We ran r²SCAN+rVV10 on C8H10O8P2U (P2_1/c, #14) (temp. 300 K) and found that its cubic force at classical thermal amplitudes (% of harmonic) is 14, its percent 4-phonon contribution to τ⁻¹ of heat-carrying phonons is 31 and its percentage of lattice thermal conductivity from wave-like tunnelling is 53.
When Sc3TiCo2 (Cmcm, #63) is calculated with r²SCAN, the electronic density of states at the Fermi level N(EF) is 0.66 per eV per atom.